Simulation summary

Compound  Space group  Functional  Result
AlB7As8  P-6m2  PBE+D3(BJ)  unit cell volume 293.4 Å³; number of formula units Z 1
MnAlSiO5  Pnnm  r2SCAN+U  unit cell volume (Z = 4) 368.0 Å³
K2AuFeH6  P4/mmm  DFT-PBE  unit cell volume (10 atoms) 125.4 Å³
TaBSe  R-3m  r2SCAN+D3(BJ)  conventional cell volume (hexagonal axes) 268.4 Å³; number of atoms in the cell 18
CsLiCdS2  I-4m2  DFT-r2SCAN  conventional cell volume (10 atoms) 259.2 Å³
W3SiN5  C2/m  DFT-r2SCAN  conventional cell volume (72 atoms) 761.8 Å³
cubic perovskite SrFeO3  Pm-3m  r2SCAN-L  unit cell volume 55.96 Å³; number of atoms in the cell 5
zirconium nitride fluoride (ZrNF)  P4/nmm  r2SCAN+D4  unit cell volume 72.72 Å³; number of atoms in the cell 6
Al2NP  P3m1  WC  unit-cell volume 121.5 Å³; number of formula units Z 2; volume per atom 15.19 Å³
ThP2S6  P4_2/m  DFT-HSE06  unit cell volume (Z = 2) 493.6 Å³; volume per atom 27.42 Å³
BiRhBr6  C2  rVV10  volume of the unit cell 500.6 Å³; number of formula units Z 2
Mg4HfAl3B4  P3m1  DFT-r2SCAN  unit cell volume 175.9 Å³; number of formula units Z 1
HgZn2Se2Te  P3m1  DFT-r2SCAN  unit cell volume (Z = 1) 160.7 Å³
PbSn  I-4m2  DFT-PBE  volume of the unit cell 123.6 Å³; number of atoms in the cell 4; volume per atom 30.89 Å³
MgSnC2N4  C2/m  PET-OMAD-S (machine-learned potential)  cell volume V (Z = 2) 210.7 Å³; volume per atom 13.17 Å³
MgPd5Al2  Fmmm  DFT-r2SCAN  unit-cell volume (32 atoms) 471.2 Å³